Simulation summary

MgGeN₂ (space group R3m) (-0.75% biaxial strain in the (0001) plane) was studied in PET-MAD-S 1.6 (machine-learned potential), where its strain energy per atom equals 1.341 meV per atom and its average in-plane stress (σxx + σyy)/2 (tensile > 0) equals -2.519 GPa. Hf₂Au (space group I4/mmm) (+1.6% biaxial strain in the (001) plane) was studied in PET-OMAD-S (machine-learned potential), where its strain energy per atom equals 1.798 meV per atom and its average in-plane stress (σxx + σyy)/2 (tensile > 0) equals 0.924 GPa. Within DFT-PBEsol, B₂NAs (space group P-4m2) (+2% biaxial strain in the (001) plane, other dimensions held) is found to have a strain energy per atom of 10.95 meV per atom and an average in-plane stress (σxx + σyy)/2 (tensile > 0) of 9.039 GPa. Within LAK, B₆O (space group R-3m) (-3% biaxial strain in the (0001) plane) is found to have a strain energy per atom of 32.96 meV per atom and an average in-plane stress (σxx + σyy)/2 (tensile > 0) of -24.57 GPa. Within Stillinger-Weber (force field), ordered CdS₀.₅Se₀.₅ (space group P-4m2) (-2.4% biaxial strain in the (001) plane, other dimensions held) is found to have a strain energy per atom of 13.15 meV per atom and an average in-plane stress (σxx + σyy)/2 (tensile > 0) of -3.493 GPa. Cu (space group Fm-3m) (-0.8% biaxial strain in the (001) plane) was studied in EAM (force field), where its strain energy per atom equals 0.460 meV per atom and its average in-plane stress (σxx + σyy)/2 (tensile > 0) equals -0.767 GPa. hexagonal BN (+3% uniaxial strain along [1-100]) was studied in GFN1-xTB (tight binding), where its strain energy per atom equals 19.19 meV per atom and its uniaxial stress (tension positive) equals 22.08 GPa. Within PET-OMat-S (machine-learned potential), greenockite (CdS) (+1.5% biaxial strain in the (0001) plane, other dimensions held) is found to have a strain energy per atom of 4.351 meV per atom and an average in-plane stress (σxx + σyy)/2 (tensile > 0) of 1.722 GPa. Within DFT-PBE, BiCl₃ (space group Pm-3m) (+2% biaxial strain in the (001) plane) is found to have a strain energy per atom of 8.433 meV per atom and an average in-plane stress (σxx + σyy)/2 (tensile > 0) of 1.623 GPa. In₃Ga₄As₃Sb₄ (space group R3m) (+3% uniaxial strain along [0001], other dimensions held) was studied in MACE-MPA-0+D3(BJ) (machine-learned potential), where its strain energy per atom equals 7.680 meV per atom and its uniaxial stress (tension positive) equals 2.785 GPa. 2H-ZnS (+2% biaxial strain in the (0001) plane) was studied in Stillinger-Weber (force field), where its strain energy per atom equals 4.514 meV per atom and its average in-plane stress (σxx + σyy)/2 (tensile > 0) equals 1.869 GPa. Within PET-OMat-S (machine-learned potential), B1 ZrN (-2.25% biaxial strain in the (001) plane) is found to have a strain energy per atom of 22.69 meV per atom and an average in-plane stress (σxx + σyy)/2 (tensile > 0) of -14.26 GPa.